[r2SCAN] CoBeB [Fdd2, orthorhombic]: cell volume (Z = 8) = 178.1 Å³
[r2SCAN] MgTi₂W [P4/mmm, tetragonal]: unit cell volume (Z = 1) = 71.04 Å³
[PBE+D3] zirconium silicon sulfide (ZrSiS) [P4/nmm, tetragonal]: unit-cell volume (6 atoms) = 99.30 Å³
[HSE06] Hf₃ScTi₄As₄ [I4mm, tetragonal]: volume of the conventional unit cell = 413.7 Å³, number of formula units Z = 2, volume per atom = 17.24 Å³
[GFN1-xTB (tight binding)] Sn₂Si₃ [Imm2, orthorhombic]: cell volume V (20 atoms) = 517.2 Å³
[PBE] GeSi₃C₃Sn [R3m, rhombohedral]: unit cell volume (hexagonal axes) = 346.1 Å³, number of atoms in the cell = 24
[PBEsol] Cd₃S₂Se [Cm, monoclinic]: volume of the unit cell (Z = 4) = 622.1 Å³, volume per atom = 25.92 Å³
[EAM (force field)] Zr₂PdCu [P4/mmm, tetragonal] (remark: doubtful: it relaxed to a cell whose proportions differ from the given one's by over 8%): cell volume V (Z = 1) = 72.08 Å³, volume per atom = 18.02 Å³
[r2SCAN] BaSrHf₂O₆ [Pmm2, orthorhombic]: volume of the unit cell = 142.7 Å³, number of formula units Z = 1
[r2SCAN+rVV10] plutonium oxychloride (PuOCl) [R3̄m, rhombohedral]: unit-cell volume (hexagonal axes, 18 atoms) = 375.5 Å³, volume per atom = 20.86 Å³
[r2SCAN] Y₄Sc₂O₉ [C2/m, monoclinic]: unit-cell volume = 386.7 Å³, number of atoms in the cell = 30
[rVV10] C₁₀H₁₀Br₂CdN₆O₂ [P1̄, triclinic]: unit cell volume (Z = 1) = 351.3 Å³
[rev-vdW-DF2] β-manganese monoboride: volume of the conventional unit cell = 66.00 Å³, number of atoms in the cell = 8
[SevenNet-l3i5 (machine-learned potential)] HfWN₂ [P6̄m2, hexagonal]: unit cell volume = 45.11 Å³, number of formula units Z = 1
[r2SCAN] LiGeAsO₅ [P1̄, triclinic]: volume of the unit cell = 167.2 Å³, number of atoms in the cell = 16
[CHGNet 0.3.0 (machine-learned potential)] CsCl-type LiAg [Pm-3m]: unit cell volume (Z = 1) = 32.69 Å³, volume per atom = 16.34 Å³
[MS0] Cs₂ThAu₂Te₄ [C2/m, monoclinic]: volume of the unit cell (18 atoms) = 705.7 Å³
[MACE-MPA-0 (machine-learned potential)] Co4HfZrSi4 [Cmmm]: unit-cell volume = 270.6 Å³, number of formula units Z = 2, volume per atom = 13.53 Å³
[r2SCAN] Ti5Mo [P4/mmm]: cell volume V = 102.3 Å³, number of formula units Z = 1
[PBEsol] ScAgGe [P6̄2m, hexagonal]: volume of the unit cell (Z = 3) = 160.7 Å³, volume per atom = 17.85 Å³
[LDA] ZrTi₂Tc₂ [I4/mmm, tetragonal]: cell volume V (10 atoms) = 155.9 Å³
[GFN1-xTB (tight binding)] Ga₆Al₂PNAs₆ [Amm2, orthorhombic]: unit cell volume = 690.6 Å³, number of formula units Z = 2, volume per atom = 21.58 Å³
[HSE06] NaBi₄Cu₃W₈O₃₂ [P1̄, triclinic]: unit cell volume = 645.6 Å³, number of atoms in the cell = 48, volume per atom = 13.45 Å³
[r2SCAN] Ba₂IrO₃ [Immm, orthorhombic]: cell volume = 209.4 Å³, number of formula units Z = 2